DFT results

Crystal; Symmetry; System; Method; Remark; Result
MoS5TeW2; Cm, No. 8; -; DFT-LDA; doubtful: it includes the strain energy of another functional's geometry; formation energy -0.9 eV per atom
CGaTa2 MAX phase; P63/mmc, No. 194; (0001) biaxial strain, ε = -1%; GGA-PBEsol; -; "DOS near EF (about ±0.2 eV) 0.362 states/eV per atom; strain energy per atom 2.745 meV per atom; mean in-plane stress (negative in compression) -3.195 GPa"
C8H16Ag2N8Pt; P-1, No. 2; -; r2SCAN+rVV10; -; "hull distance 204 meV per atom; cohesive energy Ec 4.32 eV per atom; D_calc 2.94 g/cm3; formation energy E_f calculated with spin–orbit coupling (SOC) -0.031 eV per atom"
AgGeTeO6; C2/c; -; HSE06 hybrid DFT; -; computed band gap 2.1 eV
AsCd2P3Sn2; C2, No. 5; indium substituting for cadmium; r2SCAN+rVV10 with HSE06 band edges; -; "ε(+1/0) − Ev 0.96 eV; Ec − ε(+1/0) 0.01 eV"
SnF4; Ccce; -; r2SCAN+rVV10; -; "5s-projected electron count per Sn site in the occupied bands 0.6; VBM-referenced center of mass of the occupied Sn 5s partial DOS -5.84 eV; 5p-projected electron count per Sn site in the occupied bands 0.7; VBM-referenced center of mass of the occupied Sn 5p partial DOS -3.50 eV; 2p-projected electron count per F site in the occupied bands 5.6; VBM-referenced center of mass of the occupied F 2p partial DOS -1.68 eV"
bismuth indium sulfide BiInS; Pnma, No. 62; -; r2SCAN+rVV10; -; "electric field gradient (EFG) Vzz at bismuth nuclei -8.10 ×10²¹ V/m²; Bi quadrupolar asymmetry parameter ηQ 0.78; modulus of the bismuth nuclear quadrupole coupling e²Qq/h 82.6 MHz; maximum bismuth nuclear quadrupole resonance (NQR) frequency 13.1 MHz; electric field gradient (EFG) Vzz at indium nuclei -13.6 ×10²¹ V/m²; In quadrupolar asymmetry parameter ηQ 0.17"
GeHf2SeSi2Zn; P4/nmm, No. 129; -; r2SCAN meta-GGA; -; bulk modulus B0 121 GPa
Na2PtO3; Fddd; at 300 K; r2SCAN meta-GGA; -; "median mean free path of heat carriers 69 nm; median group velocity vg of the heat carriers 2.8 km/s; median τ of heat-carrying phonons 23 ps"
CaNiCuZn intermetallic; R3m, No. 160; -; r2SCAN meta-GGA; -; "modulus of the nickel nuclear quadrupole coupling e²Qq/h 12.2 MHz; maximum nickel nuclear quadrupole resonance (NQR) frequency 6.11 MHz; electric field gradient (EFG) Vzz at copper nuclei 5.82 ×10²¹ V/m²; Cu quadrupolar asymmetry parameter ηQ 0.00; modulus of the copper nuclear quadrupole coupling e²Qq/h 31.0 MHz; maximum copper nuclear quadrupole resonance (NQR) frequency 15.5 MHz"
K3O8Ta; I-42m, No. 121; -; GGA-PBEsol; -; computed band gap 3.3 eV
magnesium indium fluoride MgIn2F8; C2/m, No. 12; -; r2SCAN meta-GGA; -; computed band gap 5.0 eV
strontium calcium oxide SrCa3O4; Pm-3m, No. 221; lithium substituting for strontium; DD-RSH-CAM; further charges may be stable; "ε(0/-1) − Ev 1.87 eV; Ec − ε(0/-1) 4.90 eV"
RhIn0.75Mn0.25; Pm-3m; random alloy; r2SCAN meta-GGA; -; average volume per atom 16 Å³ per atom
ferroelectric Bi2O9SrTa2; -; lanthanum substituting for strontium, defect formation energy minimized over growth conditions; r2SCAN with HSE06 band edges; further charges may be stable; "defect formation energy of the +1 charge state for EF at the valence band edge -2.96 eV; defect formation energy of the 0 charge state for EF at the valence band edge 0.79 eV"
SSc3Te; P21/m, No. 11; -; r2SCAN meta-GGA; -; "average Bader volume per Sc atom 14.6 Å³; average Bader volume per Te atom 36.6 Å³; average Bader volume per S atom 25.6 Å³"
platinum containing dissolved cadmium at 550 kelvin; -; -; r2SCAN meta-GGA; -; "segregation energy at the most favourable site -0.500 eV; volume change per dissolved impurity atom 2.81 Å³"
half-Heusler GaPtTa; -; -; DFT-LDA; -; CBM effective mass 0.18 m₀
Ag2S3Si; Cc, No. 9; -; r2SCAN meta-GGA; -; "largest electro-optic tensor element rij 5.29 pm/V; max. electro-optic FOM (n³r) 78.5 pm/V; highest n³r normalized by the relative permittivity in the field direction 8.55 pm/V"
Au4Ag5; I4/mmm; -; OFR2; -; DOS near EF (about ±0.2 eV) 0.269 states/eV per atom
yttrium nickel silicide Y2NiSi; Amm2, No. 38; -; r2SCAN meta-GGA; -; wavenumber of the lowest-lying optical phonon at the Brillouin zone centre (negative if imaginary) 119.7 cm^-1
2H-S2W; P63/mmc, No. 194; 600 K; r2SCAN+rVV10; -; "median group velocity vg of the heat carriers in the direction of maximum thermal conductivity 2.5 km/s; median relaxation time of heat-carrying phonons along the highest-κ direction 30 ps"
sodium strontium bromide NaSrBr3; R-3, No. 148; -; r2SCAN+rVV10; -; total magnetic moment per atom 0.0 Bohr magnetons per atom
AgAlSe2(101) on top of monoclinic Ga2O3(100); -; -; r2SCAN+rVV10; -; "interface separation energy 0.622 J/m²; shortest nearest-neighbor distance across the interface 1.83 angstrom; interface dipole barrier 1.15 eV"
Y2ZnGa2; P4/mbm; -; r2SCAN meta-GGA; -; "lightness (L*) 74; a* coordinate in CIELAB color space 4; CIE 1976 b* coordinate -2; metric chroma C*ab 5"
Zr6CoIn2; P-62m; -; r2SCAN meta-GGA; -; total magnetic moment per atom 0.2 Bohr magnetons per atom
As3PSn2Zn2; C2, No. 5; hole carriers; r2SCAN with spin–orbit coupling; The undoped crystal's own electrons and holes change the coefficient by 10 μV/K or more up to 10¹⁸ per cm³ at 600 K and up to 10¹⁹ at 900 K, and the second set's often at heavier doping and lower temperature too. Those values hang on the gap, and on giving electrons and holes the same relaxation time. r2SCAN usually makes a gap too narrow. HSE06 gives these bands a gap of 0.95 eV; "Seebeck coefficient (1e+18 cm⁻³ doping, 900 K) 148 μV/K; Seebeck coefficient (1e+19 cm⁻³ doping, 900 K) 425 μV/K; Seebeck coefficient (1e+20 cm⁻³ doping, 900 K) 251 μV/K; Seebeck coefficient (1e+21 cm⁻³ doping, 900 K) 107 μV/K"
Heusler AlCu2Sc; -; -; N12; -; DOS near EF (about ±0.4 eV) 0.399 states/eV per atom
cadmium beryllium telluride CdBeTe2; I-42d, No. 122; antisite cadmium on the tellurium sublattice; HSE06 hybrid DFT; -; "ε(+2/+1) − Ev 1.09 eV; Ec − ε(+2/+1) 1.64 eV; ε(+1/0) − Ev 1.19 eV; Ec − ε(+1/0) 1.54 eV; ε(0/-1) − Ev 1.80 eV; Ec − ε(0/-1) 0.93 eV"
V2RhGa intermetallic; I4/mmm, No. 139; -; r2SCAN meta-GGA; -; "σ_abs/V for a small spherical nanoparticle in water at λ = 400–700 nm 10 μm²/μm³; σ_abs/V for a small spherical nanoparticle in water at λ = 700–1350 nm 3.1 μm²/μm³"
Ag2SnBi intermetallic; P4/mmm, No. 123; -; r2SCAN meta-GGA; -; average volume per atom 23 Å³ per atom
As3Ba8Cl4Rh; R-3m, No. 166; -; r2SCAN+rVV10 shifted to the HSE06 gap; -; "refractive index perpendicular to the c axis at 589 nm 3.82; index of refraction for c-polarized light (589 nm) 3.27"